First-principles data

| compound | symmetry | system | method | remark | result |
|---|---|---|---|---|---|
| BiGaIn₅ | P4/mmm, No. 123 | - | r²SCAN | - | N_5s(E_F) of In in states/(eV·In atom) 0.14; N_5p(E_F) of In in states/(eV·In atom) 0.31; N_4s(E_F) of Ga in states/(eV·Ga atom) 0.078; N_4p(E_F) of Ga in states/(eV·Ga atom) 0.37; N_6s(E_F) of Bi in states/(eV·Bi atom) 0.044; N_6p(E_F) of Bi in states/(eV·Bi atom) 0.60 |
| AsN₉ | R3̄, No. 148 | - | r2SCAN+rVV10 | - | harmonic average of the effective mass of holes over crystal directions 3.201 m_e |
| Ge₃Pt₂Y₃ | Cmcm, No. 63 | - | r²SCAN | - | bulk modulus B 110 GPa |
| zinc oxide | P6₃mc, No. 186 | hydrogen interstitial | r2SCAN with HSE06 band edges | - | (1+/0) charge transition level above the VBM 2.41 eV; (1+/0) charge transition level below the CBM 0.03 eV |
| Al₄P₂Sb₃Sc | P1, No. 1 | - | PET-OMat-S (machine-learned potential) | - | enthalpy of formation -0.34 eV atom⁻¹ |
| In₀.₀₆₂₅Ga₀.₉₃₇₅As₀.₉₃₇₅P₀.₀₆₂₅–In₀.₀₆₂₅Al₀.₈₁₂₅Ga₀.₁₂₅As heterointerface, (001) orientation, at the in-plane lattice constant of GaAs | - | - | HSE06 + spin-orbit coupling | - | CBO (In₀.₀₆₂₅Al₀.₈₁₂₅Ga₀.₁₂₅As relative to In₀.₀₆₂₅Ga₀.₉₃₇₅As₀.₉₃₇₅P₀.₀₆₂₅) 0.249 eV; VBO (In₀.₀₆₂₅Ga₀.₉₃₇₅As₀.₉₃₇₅P₀.₀₆₂₅ relative to In₀.₀₆₂₅Al₀.₈₁₂₅Ga₀.₁₂₅As) 0.431 eV; computed E_g(In₀.₀₆₂₅Ga₀.₉₃₇₅As₀.₉₃₇₅P₀.₀₆₂₅) 1.25 eV; computed E_g(In₀.₀₆₂₅Al₀.₈₁₂₅Ga₀.₁₂₅As) 1.93 eV |
| silver indium tungstate | P2/c, No. 13 | substitutional fluorine on the oxygen site, 4g (0.37, 0.4, 0.45), in the defect's most favourable growth limit | r2SCAN with HSE06 band edges | further charges may be stable | formation energy E_f of the defect with charge +1 for a Fermi level at the top of the valence band -0.89 eV; formation energy E_f of the defect with charge 0 for a Fermi level at the top of the valence band 1.78 eV |
| orthorhombic CaNbO₃ | - | - | r²SCAN | - | shear modulus G 83 GPa; modulus of elasticity 215 GPa |
| AgGa6Al | P-1 | - | r²SCAN | - | absorptive part of the interband relative permittivity at 0.5 eV 141; absorptive part of the interband relative permittivity at 0.75 eV 105; absorptive part of the interband relative permittivity at 1 eV 81; absorptive part of the interband relative permittivity at 1.25 eV 60; absorptive part of the interband relative permittivity at 1.5 eV 50; absorptive part of the interband relative permittivity at 2 eV 31 |
| BSn₃Zr₅ | P6₃/mcm, No. 193 | - | r²SCAN | metallic, and in good metals electrons carry most of the heat | carrier thermal conductivity at 300 K according to the Wiedemann–Franz law 13 W/(m K); K/μ 1.42; v_l 5.52 km s⁻¹; S-wave velocity V_S 3.33 km s⁻¹; mean sound speed 3.68 km s⁻¹; Debye characteristic temperature 400 K; minimum phonon thermal conductivity 0.90 W/(m K) |
| AgPd₈Sb₂ | Immm, No. 71 | - | r²SCAN | - | absorptive part ε_2 of the interband dielectric function averaged from 800 to 2500 nm 43 |
| Ta₀.₈Si₀.₂O₂.₄ gate dielectric on gallium nitride | - | - | r2SCAN with hybrid band edges | a learned potential made the glass; this method failed a lab check: barrier for electrons | conduction band offset (Ta₀.₈Si₀.₂O₂.₄ minus GaN) 1.344 eV |
| ZrMo2Al4 | I4/mmm | (112) surface | r²SCAN | - | work function φ 4.37 eV |
| CdMg₅S₆ | C2/m, No. 12 | sulfur self-interstitial, under the most favorable growth conditions for the defect | r2SCAN with HSE06 band edges | - | formation energy E_f of the defect with charge +2 for a Fermi level at the top of the valence band 1.54 eV; formation energy E_f of the defect with charge +1 for a Fermi level at the top of the valence band 1.62 eV; formation energy E_f of the defect with charge 0 for a Fermi level at the top of the valence band 2.12 eV; formation energy E_f of the defect with charge -1 for a Fermi level at the top of the valence band 5.83 eV; formation energy E_f of the defect with charge -2 for a Fermi level at the top of the valence band 8.80 eV |
| Fe₄Zn₅ | I4/mmm, No. 139 | - | r²SCAN | - | Drude plasma frequency 6.35 eV; root mean square (RMS) electron velocity on the Fermi surface 7.04 ×10⁵ m/s; ρ_0 × λ 10.4 ×10⁻¹⁶ Ω m²; smallest principal plasma frequency 6.25 eV; largest intraband plasma frequency 6.53 eV; product of bulk resistivity and mean free path (ρ_0λ) along the optimal axis 7.94 ×10⁻¹⁶ Ω m² |
| Mg₃Zr₂ | R3̄m, No. 166 | +3% isotropic strain within the (0001) plane | PET-MAD-S 1.6 (machine-learned potential) | - | wavenumber of the lowest-lying optical phonon at the Brillouin zone centre (negative if imaginary) 60.14 cm-1 |
| Ta13Sn3 | Amm2 | - | r²SCAN | - | (ρλ)_max (worst transport axis) 18.4 ×10⁻¹⁶ Ω m² |
| Cd₂S₃Te₃Zn₄ | P3m1, No. 156 | substitutional antimony on the cadmium site (next to 3 S and 1 Te), site fraction 1/8 | HSE | - | lattice parameter along the a axis 4.206 Å; unit-cell parameter c 20.75 Å; average of the 4 shortest interatomic distances from the doping site 2.828 Å; relative change in volume per atom 0.994 % |
| CsCdCrCl6 | P312 | - | r2SCAN+U+rVV10 | - | enthalpy of formation -1.59 eV atom⁻¹ |
| Ge₂Pt₂Y | P4/nmm, No. 129 | under 6 GPa | HSE | - | volume per atom 17.5 Å³ per atom |
| Zr3Al2 | P42/mnm | - | r²SCAN | - | D(E_F) 1.03 per eV per atom |
| La₂NiSi | Pmc2₁, No. 26 | - | r2SCAN+rVV10 | - | enthalpy of formation -0.56 eV atom⁻¹ |
| Cd0.633Mg0.367CN2 | R-3m | random alloy | HSE | - | computed SOC-corrected band gap 3.89 eV |
| cadmium chromate | Cmcm, No. 63 | holes | HSE06 + spin-orbit coupling | - | Seebeck coefficient α for a doping density of 1e+18/cm³ at 600 K 658 uV/K; Seebeck coefficient α for a doping density of 1e+19/cm³ at 600 K 460 uV/K; Seebeck coefficient α for a doping density of 1e+20/cm³ at 600 K 271 uV/K; Seebeck coefficient α for a doping density of 1e+21/cm³ at 600 K 137 uV/K |
| Ag₂SSe₂Sn | Cmc2₁, No. 36 | substitutional aluminum on the tin site, under the most favorable growth conditions for the defect | r2SCAN+rVV10 with HSE06 band edges | - | formation energy with the Fermi level at midgap 0.60 eV |
| lithium hafnate | C2/c, No. 15 | - | r²SCAN | - | wavenumber of the most intense infrared band 206 cm-1; integrated intensity of the strongest infrared absorption band 689 km/mol; total infrared absorption intensity 5090 km/mol; highest polar LO phonon frequency 813 cm-1 |
| tau-boride B₆Ni₂₁Sn₂ | - | face: (1 0 0) | a learned potential, on slabs that it relaxed and DFT didn't | - | Wulff-averaged surface energy from slabs optimized by a machine learning interatomic potential without DFT relaxation 2.55 J m⁻²; percentage area of the dominant form in the equilibrium habit, from slabs optimised with a machine-learned interatomic potential and not DFT 33 %; flatness of the equilibrium crystal shape from slabs relaxed with a machine-learning potential rather than DFT 1; elongation of the equilibrium crystal shape from slabs relaxed with a machine-learned potential rather than DFT 1; sphericity Ψ of the Wulff construction from slabs optimized with a machine-learned interatomic potential and not with DFT 0.98; {100} contribution to the surface area of the equilibrium crystal shape (ECS), from slabs optimized with an ML potential rather than DFT 10 % |
| BiLa₂MgNi | P4/mmm, No. 123 | - | r2SCAN+rVV10 | - | R(450 nm) 51 %; R(550 nm) 51 %; R(633 nm) 49 %; R(650 nm) 48 % |
| thorium diselenide (101) (Pnma)/indium arsenide (110) (F4̄3m) junction | - | - | r2SCAN+rVV10 | - | work of interfacial separation 0.59 J m⁻²; shortest interatomic distance across the interface 2.79 Å; dipole potential step across the interface 0.39 eV |
| Cs₂S₂Se | Cmc2₁, No. 36 | under uniaxial strain of -3% in the [001] direction | SevenNet-0 (machine-learned potential) | - | volume per atom 37.6 Å³ per atom |
| BaF₁₂In₄ | Im3̄m, No. 229 | - | r²SCAN | - | 2p orbital population per F atom (occupied states) 5.6; fluorine 2p band centre (filled states only, Fermi level at zero) -6.98 eV |
| Ba3SrTe4 | Cmmm | - | r2SCAN+rVV10 shifted to the HSE06 gap | - | computed excess of the optical onset over the energy gap 0.41 eV; direct absorption onset at α = 10 μm⁻¹ 2.94 eV; coefficient of direct absorption for 589 nm light 0.00 per μm; ideal solar cell efficiency for a 0.5 μm thick absorber with direct absorption only 7.9 % |